ScP2S6 (space group R3) was studied in r²SCAN+rVV10, where its interband ε2 (0.5 eV) equals 8.3, its interband ε2 (0.75 eV) equals 9.4, its interband ε2 (1 eV) equals 5.0, its interband ε2 (1.25 eV) equals 2.2, its interband ε2 (1.5 eV) equals 1.6 and its interband ε2 (2 eV) equals 0.63.
Within r²SCAN+rVV10, Cu2HgGeSe3S (space group Cm) is found to have a shear modulus of 25 GPa and a Young's modulus of 66 GPa.
Within r²SCAN+rVV10 with HSE06 band edges, S substituting for Cl in gold monochloride (space group I4_1/amd) is found to have an emission width at 300 K (electron capture at charge 0) of 0.19 eV.
Within HSEsol, the (110) surface of Sc2Au3Ag (space group P4mm) (5.0 Å film) is found to have a work function of 3.9 eV.
In the lab, Na2SnF6 (tetragonal) shows a density of 3.64 g/cm³. Within HSE06, sodium hexafluorostannate (space group P4_2/mnm) is found to have a computed least direct gap of 7.67 eV, a computed band gap with spin-orbit coupling of 7.67 eV, a density of 3.50 g/cm³ and an energy above competing phases of -66 meV/atom.
Within r²SCAN+rVV10 with HSE06 band edges, the F-43m AlSb(110)/Pnma LaRhO3(100) heterointerface is found to have a valence offset (film less substrate) of 0.57 eV and a conduction offset (film less substrate) of -0.03 eV.
Within r²SCAN with HSE06 band edges, Cl substituting for O in Bi2MgO5 (space group Pbca) (site 8c at 0.19 0.55 0.48, in equilibrium with the phases into which the crystal would decompose) is found to have a formation energy with Fermi level in mid gap of 1.67 eV.
As measured, CaAl2O4 (orthorhombic) has a formation enthalpy of -2326 kJ/mol. Within r2SCAN, monocalcium aluminate (space group P2_1/m) is found to have an energy of formation of -3.3 eV per atom.
Within r2SCAN, YSn3S6 (space group P2_1/m) is found to have a states at the Fermi level of 0.28 per eV per atom.
Within MACE-MPA-0 (machine-learned potential), Fe5Ni6Sn (space group C2/m) is found to have a volume of 12 Å³ per atom.
Conduction electrons in ZrSn2O6 (space group P-31m) was studied in r²SCAN with spin–orbit coupling, where its Seebeck coefficient at 900 K (doping 1e+18 per cm³) equals -609 μV/K, its Seebeck coefficient at 900 K (doping 1e+19 per cm³) equals -415 μV/K, its Seebeck coefficient at 900 K (doping 1e+20 per cm³) equals -253 μV/K and its Seebeck coefficient at 900 K (doping 1e+21 per cm³) equals -161 μV/K.
Cu2InO4 (space group I4_1/a) was studied in HSE06, where its computed least direct gap equals 1.83 eV.
Ba2Sn2As2P (space group C2/m) was studied in r²SCAN+rVV10, where its volume equals 29 Å³ per atom.
manganese tantalate (space group P4_2/mnm) (at 600 K) was studied in r²SCAN+U, where its cubic forces at classical thermal displacements percent of harmonic equals 20, its four phonon percent of heat carrying phonons scattering equals 21 and its tunnelling percent of conductivity equals 26.
Within PBEsol, Zr8Pd (space group I4/mmm) (on the lattice of Ta8Pd) is found to have a lowest optical phonon at the zone centre (negative if imaginary) of 54.59 cm⁻¹.
Within r²SCAN with HSE06 band edges, a Li-on-Rb antisite in RbLiHfS3 (space group Cmcm) (in the growth that favours it most) is found to have a formation energy with Fermi level at valence band top (charge +2) of 0.78 eV, a formation energy with Fermi level at valence band top (charge +1) of 0.55 eV and a formation energy with Fermi level at valence band top (charge 0) of 0.75 eV.
Within r²SCAN with spin–orbit coupling, VCuSn4 (space group P4/mcc) is found to have an orbital moments (spins along c, V) of -0.046 μB, an orbital moments (spins along c, Cu) of 0.004 μB, an orbital moments (spins along a, V) of -0.039 μB and an orbital moments (spins along a, Cu) of 0.002 μB.
ScPd5Sb (space group P4/mmm) was studied in r2SCAN, where its shear modulus equals 55.1 GPa, its Young's modulus equals 147 GPa, its Poisson ratio equals 0.33, its density equals 9.67 g/cm³, its hydrostatic bulk modulus equals 148 GPa and its universal anisotropy index equals 0.63.
Cu2Mn(AsO4)2 (space group P-1) was studied in r²SCAN+U, where its electron mass (at 3° from the normal to the bc plane) equals 2.9 m_e, its electron mass (at 19° from b) equals 6.5 m_e and its electron mass (at 19° from the normal to the ab plane) equals 13 m_e.
Within r²SCAN with spin–orbit coupling, C11H13N3O9Zn (space group P-1) is found to have a valence spin splitting of 0.00 meV, a valence spin splitting coefficient α of 0.00 eV Å, a conduction spin splitting of 0.00 meV and a conduction spin splitting coefficient α of 0.00 eV Å.
CuAu8Sn2 (space group Immm) was studied in r2SCAN, where its unscreened plasma energy of free electrons equals 6.05 eV, its least unscreened plasma energy over polarisations equals 4.95 eV, its plasmonic quality −ε1/ε2 at 633 nm equals 0.99, its sunlight absorbed by an opaque piece equals 25 %, its daylight through a 10 nm film equals 26 % and its width of hyperbolic range equals 0.00 eV.
Within r²SCAN with HSE06 band edges, a N self-interstitial in orthorhombic magnesium germanium nitride (space group Pna2_1) is found to have a transition level above valence band (0/-1) of 2.81 eV and a transition level below conduction band (0/-1) of 1.33 eV.
Cu2SnGeO6 (space group Pmm2) (-1% biaxial strain in the (001) plane) was studied in r²SCAN+D3(BJ), where its longest distance from Sn to its first shell of neighbours equals 1.982 Å and its strain normal to the (001) plane equals 0.762 %.
Within HSE06, Li substituting for Cd in Cd3BeTe4 (space group P-43m) is found to have a transition level above valence band (0/-1) of 0.13 eV and a transition level below conduction band (0/-1) of 1.97 eV.
K3Cu2O4 (space group Cmcm) was studied in r2SCAN, where its volume equals 16 Å³ per atom.
LaOsGe3 (space group I4mm) was studied in PBEsol with spin–orbit coupling, where its resistivity at 300 K (a) equals 42 μΩ cm and its resistivity at 300 K (c) equals 23 μΩ cm.
CuScOS (space group R-3m) was studied in r2SCAN, where its energy of formation equals -2.1 eV per atom.
Br substituting for P in tantalum phosphide (space group I4_1md) (1 in 18) was studied in MACE-MPA-0+D3(BJ) (machine-learned potential), where its substitution energy equals 3.1 eV.
Within HSE06 with spin–orbit coupling, conduction electrons in ZnGeAsP (space group Cc) is found to have a highest power factor over relaxation time (300 K) of 21 ×10¹⁰ W/(m K² s), a highest power factor over relaxation time (600 K) of 69 ×10¹⁰ W/(m K² s) and a highest power factor over relaxation time (900 K) of 120 ×10¹⁰ W/(m K² s).
Within r2SCAN, the (001) surface of KBaScMoO6 (space group P4/nmm) is found to have a surface ionization energy of 4.2 eV.
cadmium aluminate (space group R3m) was studied in PBEsol, where its mean electron mass equals 0.33 electron masses.
Within r2SCAN, ZnSc2O4 (space group Fd-3m) is found to have a computed least direct gap of 3.66 eV.